Calculated properties

RbTiO2(OH) (Ama2, no. 40) / GW (G0W0@r2SCAN) / computed band gap Eg 6.39 eV
Sr2Mg2Hg (Immm, no. 71) / r²SCAN / α_sol (flat surface) 32 % / −ε1/ε2 at 350 nm 0.89 / reflectivity R(λ = 350 nm) 55 % / visible light transmittance of a film 10 nm thick 41 % / reflectivity difference ΔR between polarisations at λ = 350 nm 23 points / second-highest principal plasma energy divided by the highest 0.83